Computed values

crystal, space group, functional, remark, result
BeMg3Te4, Cm, DFT-r2SCAN, doubtful: two programs disagree under PBEsol, volume of the conventional unit cell 492.2 Å³; number of formula units Z 2
RuCoNiSi6, I4mm, DFT-PBEsol, -, volume of the conventional unit cell (Z = 2) 240.6 Å³
CsSiTe3, P-1, HISS+SOC, -, volume of the conventional unit cell (Z = 2) 412.2 Å³
Al2AsSb, P3m1, DFT-PBEsol, -, volume of the conventional unit cell 104.1 Å³; number of formula units Z 1